| formula | space group | system | method | result |
|---|---|---|---|---|
| BiInTaO6 | P42nm | (110) surface, ending in O over 2 O | r2SCAN | outward displacement of the outermost O atoms relative to the slab centre -0.07 Å |
| TiCu3 | Pmmn | (001) surface, ending in 2 Cu over Cu | r2SCAN | outward displacement of the outermost Cu atoms relative to the slab centre -0.06 Å |
| ZrNbCo2 | P21/m | (10-1) surface, ending in Co over Zr | r2SCAN | outward displacement of the outermost Co atoms relative to the slab centre -0.16 Å |
| LaMoO4(100) surface | #63 | terminated by a half-occupied layer of LaMoO4, with LaMoO4 beneath | r2SCAN+U | outward displacement of the outermost Mo atoms relative to the slab centre -0.25 Å; outward displacement of the outermost La atoms relative to the slab centre -0.14 Å |